formula	symmetry	method	result
Ta5W4Pt	P4/mmm	r²SCAN	bare plasma frequency ω$_{pl}$ 4.56 eV; Fermi-surface rms average of v$_{F}$ 4.92 ×10⁵ m/s; figure of merit ρ$_{0λ}$ 13.1 ×10⁻¹⁶ Ω m²; minimum unscreened plasma frequency 3.83 eV; maximum plasma frequency 4.89 eV; ρλ product along the best axis 11.1 ×10⁻¹⁶ Ω m²
Y4BiAsTe2	P2/m	r2SCAN+rVV10	bare plasma frequency ω$_{pl}$ 3.60 eV; Fermi-surface rms average of v$_{F}$ 5.83 ×10⁵ m/s; figure of merit ρ$_{0λ}$ 23.5 ×10⁻¹⁶ Ω m²; minimum unscreened plasma frequency 3.27 eV; maximum plasma frequency 3.82 eV; ρλ product along the best axis 20.9 ×10⁻¹⁶ Ω m²
Y$_{6}$Ag$_{2}$C	P2$_{1}$/c	r²SCAN	bare plasma frequency ω$_{pl}$ 1.71 eV; Fermi-surface rms average of v$_{F}$ 1.67 ×10⁵ m/s; figure of merit ρ$_{0λ}$ 31.0 ×10⁻¹⁶ Ω m²; minimum unscreened plasma frequency 1.56 eV; maximum plasma frequency 1.79 eV; ρλ product along the best axis 26.4 ×10⁻¹⁶ Ω m²
Ca$_{3}$ZnGa$_{2}$	Cmmm	r²SCAN	bare plasma frequency ω$_{pl}$ 5.99 eV; Fermi-surface rms average of v$_{F}$ 8.30 ×10⁵ m/s; figure of merit ρ$_{0λ}$ 11.8 ×10⁻¹⁶ Ω m²; minimum unscreened plasma frequency 5.89 eV; maximum plasma frequency 6.06 eV; ρλ product along the best axis 11.5 ×10⁻¹⁶ Ω m²
Sr2Zn4In3Sn	P-4m2	r²SCAN	bare plasma frequency ω$_{pl}$ 5.23 eV; Fermi-surface rms average of v$_{F}$ 8.77 ×10⁵ m/s; figure of merit ρ$_{0λ}$ 16.3 ×10⁻¹⁶ Ω m²; minimum unscreened plasma frequency 4.00 eV; maximum plasma frequency 5.74 eV; ρλ product along the best axis 13.5 ×10⁻¹⁶ Ω m²
La3PdIn12	P4/mmm	r²SCAN	bare plasma frequency ω$_{pl}$ 3.94 eV; Fermi-surface rms average of v$_{F}$ 6.02 ×10⁵ m/s; figure of merit ρ$_{0λ}$ 20.5 ×10⁻¹⁶ Ω m²; minimum unscreened plasma frequency 3.24 eV; maximum plasma frequency 4.24 eV; ρλ product along the best axis 17.9 ×10⁻¹⁶ Ω m²
Ba2Pd3PtIn4	P-4m2	r²SCAN	bare plasma frequency ω$_{pl}$ 4.19 eV; Fermi-surface rms average of v$_{F}$ 5.55 ×10⁵ m/s; figure of merit ρ$_{0λ}$ 16.5 ×10⁻¹⁶ Ω m²; minimum unscreened plasma frequency 2.89 eV; maximum plasma frequency 4.70 eV; ρλ product along the best axis 12.7 ×10⁻¹⁶ Ω m²
Zr$_{3}$Ni$_{2}$Pd$_{2}$Sb$_{4}$	Pm	r²SCAN	bare plasma frequency ω$_{pl}$ 1.28 eV; Fermi-surface rms average of v$_{F}$ 2.07 ×10⁵ m/s; figure of merit ρ$_{0λ}$ 68.3 ×10⁻¹⁶ Ω m²; minimum unscreened plasma frequency 0.81 eV; maximum plasma frequency 1.59 eV; ρλ product along the best axis 52.4 ×10⁻¹⁶ Ω m²
UWC$_{2}$	Pnma	r²SCAN	bare plasma frequency ω$_{pl}$ 1.87 eV; Fermi-surface rms average of v$_{F}$ 1.73 ×10⁵ m/s; figure of merit ρ$_{0λ}$ 25.9 ×10⁻¹⁶ Ω m²; minimum unscreened plasma frequency 1.24 eV; maximum plasma frequency 2.35 eV; ρλ product along the best axis 16.2 ×10⁻¹⁶ Ω m²
LaMoRuP$_{2}$	I-4m2	r²SCAN	bare plasma frequency ω$_{pl}$ 3.57 eV; Fermi-surface rms average of v$_{F}$ 3.69 ×10⁵ m/s; figure of merit ρ$_{0λ}$ 15.4 ×10⁻¹⁶ Ω m²; minimum unscreened plasma frequency 3.08 eV; maximum plasma frequency 4.39 eV; ρλ product along the best axis 11.3 ×10⁻¹⁶ Ω m²
Ba$_{8}$IrF$_{2}$	C2/m	r2SCAN+rVV10	bare plasma frequency ω$_{pl}$ 1.59 eV; Fermi-surface rms average of v$_{F}$ 2.49 ×10⁵ m/s; figure of merit ρ$_{0λ}$ 52.6 ×10⁻¹⁶ Ω m²; minimum unscreened plasma frequency 1.21 eV; maximum plasma frequency 2.09 eV; ρλ product along the best axis 32.8 ×10⁻¹⁶ Ω m²
PdPt$_{8}$Cu$_{2}$	C2/m	r²SCAN	bare plasma frequency ω$_{pl}$ 3.54 eV; Fermi-surface rms average of v$_{F}$ 2.50 ×10⁵ m/s; figure of merit ρ$_{0λ}$ 11.7 ×10⁻¹⁶ Ω m²; minimum unscreened plasma frequency 3.38 eV; maximum plasma frequency 3.63 eV; ρλ product along the best axis 10.4 ×10⁻¹⁶ Ω m²
BaMg$_{4}$Ag	Pmma	r²SCAN	bare plasma frequency ω$_{pl}$ 3.93 eV; Fermi-surface rms average of v$_{F}$ 4.94 ×10⁵ m/s; figure of merit ρ$_{0λ}$ 18.1 ×10⁻¹⁶ Ω m²; minimum unscreened plasma frequency 2.42 eV; maximum plasma frequency 4.86 eV; ρλ product along the best axis 12.5 ×10⁻¹⁶ Ω m²
Ca$_{5}$Ag$_{6}$In	Immm	r²SCAN	bare plasma frequency ω$_{pl}$ 4.02 eV; Fermi-surface rms average of v$_{F}$ 5.27 ×10⁵ m/s; figure of merit ρ$_{0λ}$ 18.0 ×10⁻¹⁶ Ω m²; minimum unscreened plasma frequency 3.66 eV; maximum plasma frequency 4.61 eV; ρλ product along the best axis 13.8 ×10⁻¹⁶ Ω m²
YSc$_{2}$ZrSb$_{2}$	I4mm	r²SCAN	bare plasma frequency ω$_{pl}$ 2.53 eV; Fermi-surface rms average of v$_{F}$ 2.75 ×10⁵ m/s; figure of merit ρ$_{0λ}$ 22.4 ×10⁻¹⁶ Ω m²; minimum unscreened plasma frequency 1.64 eV; maximum plasma frequency 2.87 eV; ρλ product along the best axis 17.8 ×10⁻¹⁶ Ω m²
Y$_{2}$PdGe	Amm2	r²SCAN	bare plasma frequency ω$_{pl}$ 2.86 eV; Fermi-surface rms average of v$_{F}$ 4.27 ×10⁵ m/s; figure of merit ρ$_{0λ}$ 27.2 ×10⁻¹⁶ Ω m²; minimum unscreened plasma frequency 1.49 eV; maximum plasma frequency 3.92 eV; ρλ product along the best axis 15.4 ×10⁻¹⁶ Ω m²
Sr$_{2}$Au$_{7}$In$_{2}$	C2/m	r²SCAN	bare plasma frequency ω$_{pl}$ 4.98 eV; Fermi-surface rms average of v$_{F}$ 8.13 ×10⁵ m/s; figure of merit ρ$_{0λ}$ 17.2 ×10⁻¹⁶ Ω m²; minimum unscreened plasma frequency 3.91 eV; maximum plasma frequency 5.81 eV; ρλ product along the best axis 13.3 ×10⁻¹⁶ Ω m²
MgAg$_{14}$Ge	Amm2	r²SCAN	bare plasma frequency ω$_{pl}$ 5.70 eV; Fermi-surface rms average of v$_{F}$ 8.59 ×10⁵ m/s; figure of merit ρ$_{0λ}$ 14.3 ×10⁻¹⁶ Ω m²; minimum unscreened plasma frequency 5.50 eV; maximum plasma frequency 5.85 eV; ρλ product along the best axis 13.6 ×10⁻¹⁶ Ω m²
Y$_{6}$MgS$_{8}$	Fm-3m	r²SCAN	bare plasma frequency ω$_{pl}$ 4.72 eV; Fermi-surface rms average of v$_{F}$ 9.02 ×10⁵ m/s; figure of merit ρ$_{0λ}$ 20.3 ×10⁻¹⁶ Ω m²
PdGe	P63/mmc	r²SCAN	bare plasma frequency ω$_{pl}$ 7.19 eV; Fermi-surface rms average of v$_{F}$ 9.30 ×10⁵ m/s; figure of merit ρ$_{0λ}$ 9.15 ×10⁻¹⁶ Ω m²; minimum unscreened plasma frequency 6.85 eV; maximum plasma frequency 7.36 eV; ρλ product along the best axis 9.14 ×10⁻¹⁶ Ω m²
Sr$_{3}$Zn$_{3}$Bi	P6$_{3}$/m	r²SCAN	bare plasma frequency ω$_{pl}$ 3.05 eV; Fermi-surface rms average of v$_{F}$ 5.39 ×10⁵ m/s; figure of merit ρ$_{0λ}$ 30.4 ×10⁻¹⁶ Ω m²; minimum unscreened plasma frequency 0.68 eV; maximum plasma frequency 5.20 eV; ρλ product along the best axis 10.5 ×10⁻¹⁶ Ω m²
SrRh$_{2}$Ga	R-3m	r²SCAN	bare plasma frequency ω$_{pl}$ 3.05 eV; Fermi-surface rms average of v$_{F}$ 3.60 ×10⁵ m/s; figure of merit ρ$_{0λ}$ 20.7 ×10⁻¹⁶ Ω m²; minimum unscreened plasma frequency 3.02 eV; maximum plasma frequency 3.12 eV; ρλ product along the best axis 19.3 ×10⁻¹⁶ Ω m²
Y$_{3}$Cu$_{4}$Si$_{4}$	Immm	r²SCAN	bare plasma frequency ω$_{pl}$ 3.14 eV; Fermi-surface rms average of v$_{F}$ 5.72 ×10⁵ m/s; figure of merit ρ$_{0λ}$ 30.4 ×10⁻¹⁶ Ω m²; minimum unscreened plasma frequency 2.43 eV; maximum plasma frequency 3.89 eV; ρλ product along the best axis 21.8 ×10⁻¹⁶ Ω m²
ScZrPd$_{2}$Sn$_{2}$	R3m	r²SCAN	bare plasma frequency ω$_{pl}$ 2.79 eV; Fermi-surface rms average of v$_{F}$ 3.74 ×10⁵ m/s; figure of merit ρ$_{0λ}$ 25.1 ×10⁻¹⁶ Ω m²; minimum unscreened plasma frequency 2.33 eV; maximum plasma frequency 3.00 eV; ρλ product along the best axis 21.7 ×10⁻¹⁶ Ω m²